First-principles data

We ran r²SCAN on tetragonal MgLiBN2 (I-4m2) and found that its ΔEf is -1.1 eV per atom.
We ran r²SCAN on monoclinic Sn2InAg8 (C2/m) and found that its ΔEf is 0.1 eV per atom.